## Sn5Y2 in Pmmn
DFT (r2SCAN) results
highest lattice vibrational frequency: 184 cm⁻¹
average phonon frequency ⟨ω⟩: 111 cm⁻¹
Debye characteristic temperature from the first moment of the phonon spectrum: 212 K
largest gap in the vibrational density of states (VDOS): 0 cm⁻¹
vibrational energy at 0 K: 20.6 meV/atom
mass-specific isochoric heat capacity at 298 K: 0.220 J g⁻¹ K⁻¹

## MgCdZn2Te4 in I-42m
r2SCAN+rVV10 results
highest lattice vibrational frequency: 286 cm⁻¹
frequency of the highest longitudinal optical (LO) mode at the Γ point: 286 cm⁻¹
average phonon frequency ⟨ω⟩: 129 cm⁻¹
Debye characteristic temperature from the first moment of the phonon spectrum: 248 K
largest gap in the vibrational density of states (VDOS): 62 cm⁻¹
vibrational energy at 0 K: 24.0 meV/atom